CsScTeSe (P21/m) | r²SCAN+rVV10 | formation energy E_f of the most favorable swap defect between two different elements: 3.34 eV